DFT-PBEsol predicts that Sr2Ag2AsPO8 (space group Amm2) has a unit cell volume (28 atoms) of 403.5 Å³.
PET-MAD-S 1.6 (machine-learned potential) gives Ag2BiSbSe4 (space group Imma) a unit cell volume (Z = 4) of 782.2 Å³ and a volume per atom of 24.45 Å³.
rev-vdW-DF2 predicts that 2H-WSe2 (space group P63/mmc) has a cell volume (Z = 2) of 123.7 Å³ and a volume per atom of 20.61 Å³.
r²SCAN+rVV10 gives C32H30Cl4N4O4 (space group P-1) a unit cell volume (74 atoms) of 771.1 Å³ and a volume per atom of 10.42 Å³.
MACE-MPA-0 (machine-learned potential) gives huntite-type GdGa3B4O12 a conventional cell volume (hexagonal axes) of 598.5 Å³ and a number of atoms in the cell of 60.
DFT-r2SCAN predicts that Cs2SrPu3O12 (space group R-3m) has a unit cell volume (hexagonal axes, Z = 3) of 989.3 Å³.
r²SCAN+rVV10 predicts that C8H6CdCl2N4 (space group Cmcm) has a unit cell volume of 1002 Å³ and a number of atoms in the cell of 84.
DFT-r2SCAN predicts that ScCo2Sb (space group Fm-3m) has a unit cell volume of 236.2 Å³ and a number of atoms in the cell of 16.